| formula | space group | theory | bulk modulus K [GPa] |
|---|---|---|---|
| Ti₂Ta₃V₃ | #71 | SevenNet-0 (machine-learned potential) | 183 |
| Hf₃Fe₂Rh | #123 | DFT (r2SCAN) | 167 |
| MgY₂Pd₃ | #123 | PET-OMat-S (machine-learned potential) | 86 |
| Ba2In3Al4Sn | P-4m2 | DFT (r2SCAN) | 48 |
| CaYLiS₃ | #12 | DFT (PBEsol) | 62 |
| Nb₃B₄Se | #187 | DFT (r2SCAN) | 238 |
| Ti₁₆C₅N₃ | #166 | DFT (r2SCAN) | 148 |
| W₃P₂N | #155 | DFT (r2SCAN) | 281 |
| Ti4InGaN2 | P-6m2 | DFT (r2SCAN) | 163 |
| LaAu₃Al₄ | #123 | DFT (r2SCAN) | 108 |
| Y₅CN₄ | #139 | DFT (r2SCAN) | 158 |
| In₂BiSe | #166 | DFT-LDA | 59 |